- V₂Ti₂CN [Pm]: DFT-PBE volume of the unit cell 70.26 Å³, number of formula units Z 1
- Rh2VSn [I4/mmm]: B3LYP volume of the unit cell (8 atoms) 127.2 Å³
- TaCu [P4/nmm]: r2SCAN+rVV10 volume of the unit cell 58.72 Å³, number of formula units Z 2
- Ba₆Sr₂Mg [C2/m]: DFT (r2SCAN) volume of the unit cell 1068 Å³, number of formula units Z 2
- AgSbS [Pnma]: PET-OMat-S (machine-learned potential) volume of the unit cell (12 atoms) 330.7 Å³
- Pt [Fm-3m]: PBE+rVV10L volume of the unit cell (4 atoms) 61.82 Å³
- Ru3Ir [P63/mmc]: PET-OMat-S (machine-learned potential) volume of the unit cell 111.4 Å³, number of formula units Z 2
- Na₂TeO₄ [I4/mmm]: DFT-PBEsol volume of the unit cell 183.8 Å³, number of atoms in the cell 14
- InAlP2 [P3m1]: PET-MAD-S 1.6+D3(BJ) (machine-learned potential) volume of the unit cell 90.85 Å³, number of formula units Z 1
- CeHf7O16 [P1]: DFT (r2SCAN) volume of the unit cell (Z = 1) 275.3 Å³
- kesterite Cu₂MgSnS₄: r2SCAN+rVV10 volume of the unit cell (16 atoms) 325.6 Å³
- RbSr₇Cu₄(AsO₄)₇(SO₄) [Pm]: r2SCAN+U volume of the unit cell (52 atoms) 811.2 Å³
- ordered Hg₀.₅Cd₀.₂₅Zn₀.₂₅Po [I-42m]: r2SCAN+rVV10 volume of the unit cell (16 atoms) 577.0 Å³
- Nb₃MoS₈ [R3m]: r2SCAN+D3(BJ) volume of the unit cell (hexagonal axes, 36 atoms) 681.9 Å³
- NaZnF3 [Pnma]: DFT (r2SCAN) volume of the unit cell 231.2 Å³, number of formula units Z 4
- RuCu2Pt2Pd4 [Imm2]: DFT-PBEsol volume of the unit cell (Z = 2) 251.4 Å³
- ordered ZnTe₀.₈S₀.₂ [Imm2]: hybrid DFT (HSE06) volume of the unit cell (20 atoms) 541.0 Å³
- Pb₄SbAsBr₂ [I-4m2]: DFT-PBEsol volume of the unit cell 499.1 Å³, number of atoms in the cell 16
- TiTaS₂ [Imm2]: DFT-PBE volume of the unit cell (8 atoms) 121.5 Å³
- BaSrPrNbO6 [P21]: r2SCAN+rVV10 volume of the unit cell (20 atoms) 307.2 Å³, volume per atom 15.36 Å³
- Cr₂S₃ [R-3]: DFT (LDA) volume of the unit cell (hexagonal axes) 444.8 Å³, number of atoms in the cell 30, volume per atom 14.83 Å³
- Hg₃Sb₂AsP₃ [P31m]: rVV10 volume of the unit cell (Z = 1) 255.4 Å³
- HfTi2SnO8 [P3m1]: DFT-PBE volume of the unit cell (12 atoms) 326.5 Å³
- K₂BaWO₅ [P4/n]: DFT-PBE volume of the unit cell (18 atoms) 315.4 Å³